Crystal; Space group; System; Theory; Result
(100)-oriented NiRu3Y4 surface; No. 139; film thickness 9.5 Å; HSE06; DOS within ~0.2 eV of EF 0.573 states/eV per atom
AgLaYZn; No. 99; -; r2SCAN; "fractional change in magnetic moment per fractional change in volume 1.74; bulk modulus B 59.3 GPa"
ordered MoTe0.5Se1.5; No. 57; -; r2SCAN+rVV10; E_f -0.63 eV/atom
N2OZr2; No. 1; -; r2SCAN; "shear modulus 98.9 GPa; elastic modulus 257 GPa; Poisson's ratio σ 0.30; density ρ 5.76 g/cm3; bulk modulus B 212 GPa; universal anisotropy index A^U 0.03"